{"formula": "aluminum antimonide", "experiment": "shear modulus 31.1 GPa (zincblende, isotropic polycrystal average), Young's modulus 79.4 GPa (zincblende, isotropic polycrystal average), C11 89.4 GPa (ZnS type, single crystal, adiabatic), C12 43.4 GPa (cubic), C44 40.76 GPa (single crystal, 298 K)", "xc": "DFT (PBEsol)", "shear modulus (Hill average) [GPa]": 29.19, "Young's modulus (Hill average) [GPa]": 74.20, "elastic constant C11 [GPa]": 80.94, "elastic constant C12 [GPa]": 40.56, "elastic constant C44 [GPa]": 37.36}
{"formula": "MgIr₂O₆", "sg": "C2/m", "xc": "DFT (r2SCAN)", "formation energy [eV per atom]": -1.2}